* Mg3CrBr8 (C2/m): r²SCAN+U+rVV10 Weiss temperature θ_W 2.3 K
* AgSeO3 (P21/m, No. 11): r2SCAN meta-GGA Weiss temperature θ_W 135 K
* InWO2 (C2/m, No. 12): r2SCAN meta-GGA Weiss temperature θ_W -995 K
* MoCr5Si2 (P-4m2, No. 115): r2SCAN meta-GGA (remark: With all its spins parallel, the crystal lies 30 meV per spin above this order in r2SCAN, which is far less than in the model. So its spins don't follow the model, and none of these values can be relied on) Weiss temperature θ_W -1350 K
* Ca2FeSbO6 (I4/m, No. 87): r2SCAN meta-GGA Weiss temperature θ_W -254 K
* Ba3Mn2TiO9 (P63/mmc, No. 194): r²SCAN+U Weiss temperature θ_W -75 K
* Mg3Ni5O8 (R-3m, No. 166): r2SCAN meta-GGA Weiss temperature θ_W -144 K
* V2IrPd (P4/mmm, No. 123): r2SCAN meta-GGA (remark: The state that began with all its spins parallel has lost its moments, and lies 22 meV per spin above this order in r2SCAN, which is far less than parallel spins do in the model. So its spins don't follow the model, and none of these values can be relied on) Weiss temperature θ_W -194 K
* LaGdH2Cl4 (P-6m2, No. 187): r²SCAN+rVV10 Weiss temperature θ_W -19 K
* TlCoCrSe3 (P21/m, No. 11): r2SCAN meta-GGA Weiss temperature θ_W -282 K
* SCBO (SrCu2(BO3)2) (I4/mcm, No. 140): r²SCAN+U Weiss temperature θ_W -67 K
* FeGaF6 (R-3, No. 148): r²SCAN+U Weiss temperature θ_W -26 K
* MoOSeCl7 (P-1, No. 2): r²SCAN+U+rVV10 Weiss temperature θ_W -1.2 K
* Na4Sc3RuO8 (R-3m): r2SCAN meta-GGA Weiss temperature θ_W -6.0 K
* Rb2NaAgF6 (Fm-3m, No. 225): r2SCAN meta-GGA Weiss temperature θ_W -36 K
* Mn2RhS4 (P4122, No. 91): r2SCAN meta-GGA (remark: With all its spins parallel, the crystal lies 52 meV per spin above this order in r2SCAN, which is far more than in the model. So its spins don't follow the model, and none of these values can be relied on) Weiss temperature θ_W -210 K